compound, space group, method, plasma energy [eV], root-mean-square Fermi velocity [×10⁵ m/s], ρ0λ product [×10⁻¹⁶ Ω m²], lowest Drude plasma frequency [eV], maximum plasma energy ħω_p [eV], resistivity × MFP along the best axis [×10⁻¹⁶ Ω m²]
La7Sn3N2, "Cmmm, No. 65", r2SCAN, 2.66, 3.66, 26.3, 2.20, 2.93, 22.4
Mg3Au6In, "P21/m, No. 11", r2SCAN, 5.91, 9.63, 14.4, 5.25, 6.72, 11.3
MnPd3Ga2, "P2/m, No. 10", r2SCAN, 4.05, 5.50, 17.4, 3.49, 4.36, 15.0
PuWB4, "Pbam, No. 55", r2SCAN, 1.10, 1.09, 51.0, 0.43, 1.55, 28.1
V4GeC2, "Cmcm, No. 63", r2SCAN, 2.74, 2.33, 16.3, 2.48, 3.07, 12.7
Sc2Au3Zn, P-3m1, r2SCAN, 4.14, 4.94, 15.1, 3.76, 4.32, 13.9
Li2Au, "Pnma, No. 62", r2SCAN, 4.88, 6.85, 15.1, 4.32, 5.67, 11.8
CuAg12Au3, P4/mmm, r2SCAN, 7.90, 12.6, 10.3, 7.89, 7.92, 10.1